Computed values

KNaO$_2$Zn (C2/c)
functional: HSE06
volume of the conventional unit cell: 302.7 Å³
number of formula units Z: 4

Cu2O (Pn-3m)
functional: r²SCAN
volume of the unit cell (Z = 2): 77.68 Å³

ordered AlP$_{0.4}$As$_{0.4}$Sb$_{0.2}$ (I$\bar{4}$m2)
functional: GFN1-xTB (tight binding)
cell volume (20 atoms): 443.6 Å³

Fe$_4$NiPt$_5$ (P4/mmm)
functional: r²SCAN
volume of the unit cell (Z = 1): 137.6 Å³

BiCdP (C2)
functional: PET-OMat-S (machine-learned potential)
conventional cell volume (Z = 4): 348.6 Å³

CaO$_5$Ti$_2$ (C2)
functional: PBEsol
volume of the conventional unit cell: 563.5 Å³
number of atoms in the cell: 48
volume per atom: 11.74 Å³

SbSiTe₃ (R3̄, no. 148)
functional: HSE06+D3
unit cell volume (hexagonal axes, Z = 6): 894.0 Å³

Al$_3$BP$_3$Sb (Amm2)
functional: SOGGA
cell volume V: 316.1 Å³
number of atoms in the cell: 16